{"compound": "Mo2TaNbO8", "space_group": "Cmm2, #35", "method": "CHGNet 0.3.0 (machine-learned potential)", "remark": "doubtful: it relaxed to a cell whose proportions differ from the given one's by over 8%", "unit cell volume [Å³]": 299.8, "number of formula units Z": 2, "volume per atom [Å³]": 12.49}
{"compound": "diphosphorus pentaselenide", "space_group": "P2_1/c, #14", "method": "optB88-vdW", "cell volume V [Å³]": 749.3, "number of atoms in the cell": 28, "volume per atom [Å³]": 26.76}